r²SCAN run on SrRh2Zn3 in Cmcm finished: ΔH_f = -0.45 eV per atom
r2SCAN+rVV10 run on R-3 NaBiO3(0001)/F-43m AgI(111)B junction finished: ideal work of separation = 0.369 J m⁻², shortest distance across the interface = 2.40 Å, interfacial dipole = -2.32 eV
r2SCAN+SOC run on L12 CrPt3 in Pm-3m finished: D(E) averaged from about 0.2 eV below to about 0.2 eV above E_F = 1.204 states/eV per atom, largest atomic spin magnetic moment = 3.205 Bohr magnetons, maximum absolute local orbital moment = 0.151 Bohr magnetons [experimental value: ordered moment = 2.22 μB (for Cr, 300 K, ordered alloy)]
r²SCAN run on TaVCrRu in P4mm finished: density of states at the Fermi level with spin-orbit coupling = 0.32 per eV per atom, cohesive energy with SOC = 5.67 eV per atom
r2SCAN+rVV10 run on Ba2CaAl2As4 in C2/m, temperature: 300 K finished: median group velocity v_g of the heat carriers in the most thermally resistive direction = 1.5 km s⁻¹, median relaxation time τ of the heat carriers in the most thermally resistive direction = 15 ps
r2SCAN+rVV10 run on rocksalt PbSe in Fm-3m finished: Kurtz–Perry effective second-harmonic generation coefficient d_KP = 0.00 pm/V, largest second-harmonic generation d coefficient for all-parallel polarisations = 0.00 pm/V
r²SCAN run on NbON in C2/m finished: ΔH_f = -1.91 eV per atom
r²SCAN run on baddeleyite (ZrO2), Sr-on-Zr substitution adjacent to a Sr-on-Zr substitution (remark: the host may rearrange around Sr_Zr–Sr_Zr(0)) finished: metastable (-/0) thermodynamic transition level above the valence band edge = 0.94 eV
HISS run on Co4ZnGa3 in P4/mmm, (110)-oriented surface, thickness t = 8.0 Å (remark: doubtful) finished: work function φ = 4.42 eV
r²SCAN run on NiIn4 in Im-3m (remark: metallic, and in good metals electrons carry most of the heat) finished: bulk/shear modulus ratio = 2.46, longitudinal sound velocity = 3.70 km s⁻¹, shear wave velocity = 1.90 km s⁻¹, average sound speed v_avg = 2.13 km s⁻¹, characteristic Debye temperature Θ = 224 K, minimum lattice thermal conductivity κ_min = 0.52 W m-1 K-1
PBEsol run on MnCu2O5 in C2/m, neutral Cu monovacancy (4-fold site), 32-atom supercell, referenced to the pure elements (remark: doubtful) finished: ΔE_f = 2.21 eV
r2SCAN+DMFT at 600 K with a fixed double counting, paramagnetic run on hexagonal Fe3Ge, double counting: fixed, kelvin: 600 finished: charge gap of the paramagnetic DMFT solution = 0.0 eV, largest dynamically screened local magnetic moment along a single axis in the paramagnetic phase (DMFT) = 1.49 Bohr magnetons, largest instantaneous local magnetic moment along one axis from DMFT = 2.20 Bohr magnetons
RPA, on RPBE's structures run on Li2NiSn2 in I41/amd, (001) surface finished: CO adsorption energy (RPA) = -0.67 eV
PBEsol run on Fe4CoPd2Ni in I4/mmm, +2.4% biaxial strain in the (001) plane finished: magnetic moment = 1.75 Bohr magnetons per atom
r2SCAN + SOC run on SbS2 in C2/m finished: energy separation of the spin-split valence bands = 0.00 meV, coefficient α of the SOC-induced valence-band spin splitting = 0.00 eV Å, energy separation of the spin-split conduction bands = 0.00 meV, spin-splitting coefficient α_CB = 0.00 eV Å
r2SCAN + SOC run on La2N2Se in C2/c, conduction-band electrons (remark: The undoped crystal's own electrons and holes change the coefficient by 10 μV/K or more up to 10¹⁹ per cm³ at 900 K, and the second set's often at heavier doping and lower temperature too. Those values hang on the gap, and on giving electrons and holes the same relaxation time. r2SCAN usually makes a gap too narrow. HSE06 gives these bands a gap of 1.28 eV) finished: maximum PF/τ at 300 K = 21 ×10¹⁰ W/(m K² s), maximum PF/τ at 600 K = 46 ×10¹⁰ W/(m K² s), maximum PF/τ at 900 K = 58 ×10¹⁰ W/(m K² s)
r²SCAN run on Mg2Pt3Ge2 in R3m finished: interband imaginary permittivity ε″ at 0.5 eV = 75, interband imaginary permittivity ε″ at 0.75 eV = 44, interband imaginary permittivity ε″ at 1 eV = 38, interband imaginary permittivity ε″ at 1.25 eV = 31, interband imaginary permittivity ε″ at 1.5 eV = 30, interband imaginary permittivity ε″ at 2 eV = 15
PBEsol run on Sc4SnAsTe2 in P2/m, on the lattice of Sc4GeAsTe2 finished: elastic Debye temperature θ_D = 330.3 K
r2SCAN+U run on Tl2U3NpO12 in R-3m finished: calculated band gap = 1.52 eV
r²SCAN run on Sc5Ti3N8 in R-3m finished: plasma energy = 5.19 eV, Fermi velocity v_F (rms) = 6.56 ×10⁵ m/s, figure of merit ρ_0λ = 12.3 ×10⁻¹⁶ Ω m², minimum plasma energy ħω_p = 5.04 eV, max. plasma freq. = 5.26 eV, figure of merit ρλ along the optimal transport axis = 12.1 ×10⁻¹⁶ Ω m²
HSE06 run on HgZnS2 in Pna2_1, (010)-oriented surface, thickness t = 7.9 Å finished: mean NN distance = 2.340 Å, z_max − z_min of the slab's atomic positions = 6.510 Å, shortest interatomic distance d_min = 2.258 Å
r²SCAN run on NiAs-type BeSe, (10-10)-oriented surface, Se termination above 2 Be finished: mean of the two principal surface stresses (tension positive) = 1.7 N/m
r²SCAN run on zincblende CuCl in F-43m finished: ΔH_f = -0.55 eV per atom [experimental value: formation enthalpy = -136 kJ/mol (298.16 K)]
r2SCAN+U run on Tutton's salt Rb2Fe(SO4)2·6H2O finished: elastic tensor component C11 = 37.6 GPa, elastic tensor component C12 = 21.8 GPa, elastic tensor component C13 = 21.6 GPa, elastic tensor component C22 = 44.8 GPa, elastic tensor component C23 = 16.1 GPa, elastic tensor component C33 = 38.6 GPa